Computed values

Within r2SCAN, Mg2RuAg (P4/mmm) is found to have an enthalpy of formation of -0.04 eV per atom.